Simulation summary

Within PBEsol, P$_{4}$N$_{6}$O (space group Pnnm) is found to have a cell volume (22 atoms) of 289.6 Å³. Rb2KCrCl6 (space group Fm-3m) was studied in HSE06, where its unit-cell volume (40 atoms) equals 1203 Å³ and its volume per atom equals 30.07 Å³.